Calculated properties

- Tl2NiMn2O6 [R-3]: r2SCAN+U+rVV10 main component Vzz of the EFG tensor at Mn 1.15 ×10²¹ V/m², EFG asymmetry parameter η at the Mn site 0.00, modulus of the manganese nuclear quadrupole coupling e²Qq/h 9.14 MHz, highest NQR transition frequency for Mn 2.74 MHz, main component Vzz of the EFG tensor at O -4.61 ×10²¹ V/m², EFG asymmetry parameter η at the O site 0.03
- La3Ir2PtZn3 [P-62m]: r²SCAN main component Vzz of the EFG tensor at La 4.63 ×10²¹ V/m², modulus of the lanthanum nuclear quadrupole coupling e²Qq/h 23.0 MHz, highest NQR transition frequency for La 4.84 MHz, main component Vzz of the EFG tensor at Zn 2.53 ×10²¹ V/m², EFG asymmetry parameter η at the Zn site 0.20
- Tl3Bi2Cl6F3 [P321]: r2SCAN+rVV10 main component Vzz of the EFG tensor at Bi -11.6 ×10²¹ V/m², EFG asymmetry parameter η at the Bi site 0.00, modulus of the bismuth nuclear quadrupole coupling e²Qq/h 119 MHz, highest NQR transition frequency for Bi 19.8 MHz, main component Vzz of the EFG tensor at Cl 8.52 ×10²¹ V/m², EFG asymmetry parameter η at the Cl site 0.31
- C13H14BClN4O4 [P-1]: r2SCAN+rVV10 main component Vzz of the EFG tensor at B 3.01 ×10²¹ V/m², EFG asymmetry parameter η at the B site 0.30, modulus of the boron nuclear quadrupole coupling e²Qq/h 2.95 MHz, highest NQR transition frequency for B 1.50 MHz, main component Vzz of the EFG tensor at Cl 34.4 ×10²¹ V/m², EFG asymmetry parameter η at the Cl site 0.13
- ScTi2Ga4 [I4/mmm]: r²SCAN main component Vzz of the EFG tensor at Sc 3.97 ×10²¹ V/m², EFG asymmetry parameter η at the Sc site 0.00, modulus of the scandium nuclear quadrupole coupling e²Qq/h 21.1 MHz, highest NQR transition frequency for Sc 4.52 MHz, main component Vzz of the EFG tensor at Ti -2.61 ×10²¹ V/m², EFG asymmetry parameter η at the Ti site 0.00
- Tl3PbI5 [P212121]: r2SCAN+rVV10 main component Vzz of the EFG tensor at Pb -10.2 ×10²¹ V/m², EFG asymmetry parameter η at the Pb site 0.50
- LaNiRhZn [R3m]: r²SCAN main component Vzz of the EFG tensor at La -9.01 ×10²¹ V/m², EFG asymmetry parameter η at the La site 0.00, modulus of the lanthanum nuclear quadrupole coupling e²Qq/h 44.9 MHz, highest NQR transition frequency for La 9.62 MHz, main component Vzz of the EFG tensor at Ni 5.78 ×10²¹ V/m², EFG asymmetry parameter η at the Ni site 0.00
- Mg2ZrZn9 [R-3m]: r²SCAN main component Vzz of the EFG tensor at Mg -0.17 ×10²¹ V/m², EFG asymmetry parameter η at the Mg site 0.00, modulus of the magnesium nuclear quadrupole coupling e²Qq/h 0.804 MHz, highest NQR transition frequency for Mg 0.241 MHz, main component Vzz of the EFG tensor at Zr 3.18 ×10²¹ V/m², EFG asymmetry parameter η at the Zr site 0.00